formula, symmetry, method, result
monoclinic Pt2SnGe2, C2/m, r2SCAN meta-GGA, electric field gradient V_zz at Sn -23.7 ×10²¹ V/m²; η_Q(Sn) 0.78; electric field gradient V_zz at Ge -3.13 ×10²¹ V/m²; η_Q(Ge) 0.46; magnitude of e²qQ/h at the Ge site 14.8 MHz; highest Ge NQR frequency 2.43 MHz
orthorhombic LaRu2AlC, Cmcm, r2SCAN meta-GGA, electric field gradient V_zz at C -2.95 ×10²¹ V/m²; η_Q(C) 0.12